Simulation summary

monoclinic Ga₃Al₂N₄P [Cm, no. 8], Mg-on-Al substitution (site 1 of 2), site fraction 1/6 by hybrid DFT (HSE06) → theoretical gap between filled and empty levels 0.000 eV